First-principles data

LaPd2Al (Pmmn) by r2SCAN+rVV10 (remark: doubtful) => electronic DOS in a window of about ±0.2 eV centered on the Fermi energy 0.478 states/eV per atom